DFT results

1. NbSi2TaY2 (P-4m2): HSE06 hybrid DFT cell volume V 123.9 Å³, number of formula units Z 1
2. chalcopyrite AgFeSe2 (I-42d): r2SCAN meta-GGA cell volume V 384.3 Å³, number of atoms in the cell 16
3. MoPd7Pt (Imm2): r2SCAN meta-GGA cell volume V 269.2 Å³, number of formula units Z 2
4. Al3As2P (Imm2): GFN1-xTB (tight binding) cell volume V 258.1 Å³, number of formula units Z 2, volume per atom 21.50 Å³
5. Cd3S2Se3TeZn3 (Pm): Stillinger-Weber (force field) cell volume V (12 atoms) 301.2 Å³
6. half-Heusler GeInLi (F-43m): HSE12s cell volume V 252.3 Å³, number of formula units Z 4, volume per atom 21.02 Å³
7. YAlO3 (Pnma): PBE0 cell volume V 202.6 Å³, number of formula units Z 4, volume per atom 10.13 Å³
8. Mo4Nb3Ru (P4/mmm): MACE-MPA-0 (machine-learned potential) cell volume V (8 atoms) 130.6 Å³
9. La2O5Pt (C2/m): r2SCAN meta-GGA cell volume V (Z = 4) 494.4 Å³
10. Ga5As3Sb2 (R3m): PET-OMAD-S (machine-learned potential) cell volume V (hexagonal axes) 749.5 Å³, number of formula units Z 3
11. AsCd2CsRbSb (Amm2): HSE06 hybrid DFT cell volume V (48 atoms) 1624 Å³, volume per atom 33.84 Å³
12. InLa2Ni2 (P4/mbm): SevenNet-0 (machine-learned potential) cell volume V (Z = 2) 227.0 Å³, volume per atom 22.70 Å³